Calculated properties

- AlKSe₂ (C2/c), temperature: 300: Boltzmann equation in PET-MAD, on a structure that the potential relaxed and DFT didn't mean lattice thermal conductivity at 300 K by the Boltzmann equation in a learned potential 0.86 W/(m K), lattice thermal conductivity in its best direction at 300 K by the Boltzmann equation in a learned potential 1.70 W/(m K), lattice thermal conductivity in its worst direction at 300 K by the Boltzmann equation in a learned potential 0.41 W/(m K), ratio of the best direction's lattice thermal conductivity to the worst's at 300 K by the Boltzmann equation in a learned potential 4.13, mean lattice thermal conductivity with one isotope of each element at 300 K by the Boltzmann equation in a learned potential 0.87 W/(m K), mean width of the phonons, as a share of their frequency, at 300 K by the Boltzmann equation in a learned potential 7.6 %
- La₂CaO₂S₂ (R3̄m), temperature: 300: Boltzmann equation in PET-MAD, on a structure that the potential relaxed and DFT didn't mean lattice thermal conductivity at 300 K by the Boltzmann equation in a learned potential 7.27 W/(m K), lattice thermal conductivity in its best direction at 300 K by the Boltzmann equation in a learned potential 8.47 W/(m K), lattice thermal conductivity in its worst direction at 300 K by the Boltzmann equation in a learned potential 4.89 W/(m K), ratio of the best direction's lattice thermal conductivity to the worst's at 300 K by the Boltzmann equation in a learned potential 1.73, mean lattice thermal conductivity with one isotope of each element at 300 K by the Boltzmann equation in a learned potential 7.34 W/(m K), mean width of the phonons, as a share of their frequency, at 300 K by the Boltzmann equation in a learned potential 1.6 %
- Sc2AlBO6 (P21/m), temperature: 300: Boltzmann equation in PET-MAD, on a structure that the potential relaxed and DFT didn't mean lattice thermal conductivity at 300 K by the Boltzmann equation in a learned potential 12.06 W/(m K), lattice thermal conductivity in its best direction at 300 K by the Boltzmann equation in a learned potential 21.26 W/(m K), lattice thermal conductivity in its worst direction at 300 K by the Boltzmann equation in a learned potential 6.19 W/(m K), ratio of the best direction's lattice thermal conductivity to the worst's at 300 K by the Boltzmann equation in a learned potential 3.43, mean lattice thermal conductivity with one isotope of each element at 300 K by the Boltzmann equation in a learned potential 12.12 W/(m K), mean width of the phonons, as a share of their frequency, at 300 K by the Boltzmann equation in a learned potential 1.0 %
- Hg2Pt3O8 (P63mc), temperature: 300: Boltzmann equation in PET-MAD, on a structure that the potential relaxed and DFT didn't mean lattice thermal conductivity at 300 K by the Boltzmann equation in a learned potential 3.24 W/(m K), lattice thermal conductivity in its best direction at 300 K by the Boltzmann equation in a learned potential 4.44 W/(m K), lattice thermal conductivity in its worst direction at 300 K by the Boltzmann equation in a learned potential 0.83 W/(m K), ratio of the best direction's lattice thermal conductivity to the worst's at 300 K by the Boltzmann equation in a learned potential 5.34, mean lattice thermal conductivity with one isotope of each element at 300 K by the Boltzmann equation in a learned potential 3.32 W/(m K), mean width of the phonons, as a share of their frequency, at 300 K by the Boltzmann equation in a learned potential 2.8 %
- ZnYPS (P6₃mc), temperature: 300: Boltzmann equation in PET-MAD, on a structure that the potential relaxed and DFT didn't mean lattice thermal conductivity at 300 K by the Boltzmann equation in a learned potential 7.09 W/(m K), lattice thermal conductivity in its best direction at 300 K by the Boltzmann equation in a learned potential 7.47 W/(m K), lattice thermal conductivity in its worst direction at 300 K by the Boltzmann equation in a learned potential 6.32 W/(m K), ratio of the best direction's lattice thermal conductivity to the worst's at 300 K by the Boltzmann equation in a learned potential 1.18, mean lattice thermal conductivity with one isotope of each element at 300 K by the Boltzmann equation in a learned potential 7.18 W/(m K), mean width of the phonons, as a share of their frequency, at 300 K by the Boltzmann equation in a learned potential 2.0 %
- HgSrCs₂Sb₂ (Pmc2₁), temperature: 300: Boltzmann equation in PET-OMAD, on a structure that the potential relaxed and DFT didn't mean lattice thermal conductivity at 300 K by the Boltzmann equation in a learned potential 0.37 W/(m K), lattice thermal conductivity in its best direction at 300 K by the Boltzmann equation in a learned potential 0.52 W/(m K), lattice thermal conductivity in its worst direction at 300 K by the Boltzmann equation in a learned potential 0.21 W/(m K), ratio of the best direction's lattice thermal conductivity to the worst's at 300 K by the Boltzmann equation in a learned potential 2.50, mean lattice thermal conductivity with one isotope of each element at 300 K by the Boltzmann equation in a learned potential 0.37 W/(m K), mean width of the phonons, as a share of their frequency, at 300 K by the Boltzmann equation in a learned potential 5.7 %
- Li2BeBrCl3 (R-3), temperature: 300: Boltzmann equation in PET-MAD, on a structure that the potential relaxed and DFT didn't mean lattice thermal conductivity at 300 K by the Boltzmann equation in a learned potential 0.47 W/(m K), lattice thermal conductivity in its best direction at 300 K by the Boltzmann equation in a learned potential 0.50 W/(m K), lattice thermal conductivity in its worst direction at 300 K by the Boltzmann equation in a learned potential 0.45 W/(m K), ratio of the best direction's lattice thermal conductivity to the worst's at 300 K by the Boltzmann equation in a learned potential 1.10, mean lattice thermal conductivity with one isotope of each element at 300 K by the Boltzmann equation in a learned potential 0.47 W/(m K), mean width of the phonons, as a share of their frequency, at 300 K by the Boltzmann equation in a learned potential 7.1 %
- VCu₃Te₂S₂ (P4̄2m), temperature: 300: Boltzmann equation in PET-OMat, on a structure that the potential relaxed and DFT didn't mean lattice thermal conductivity at 300 K by the Boltzmann equation in a learned potential 2.87 W/(m K), lattice thermal conductivity in its best direction at 300 K by the Boltzmann equation in a learned potential 3.16 W/(m K), lattice thermal conductivity in its worst direction at 300 K by the Boltzmann equation in a learned potential 2.31 W/(m K), ratio of the best direction's lattice thermal conductivity to the worst's at 300 K by the Boltzmann equation in a learned potential 1.37, mean lattice thermal conductivity with one isotope of each element at 300 K by the Boltzmann equation in a learned potential 2.91 W/(m K), mean width of the phonons, as a share of their frequency, at 300 K by the Boltzmann equation in a learned potential 2.1 %